DFT results

formula & space group & functional & bulk resistivity times mean free path along the axis where the product is largest [×10⁻¹⁶ Ω m²] \\
\hline
SnAu3Mg2La3 & Amm2 & DFT-r2SCAN & 51.5 \\
Y2Ni4Zn5 & Fmmm & DFT-r2SCAN & 25.2 \\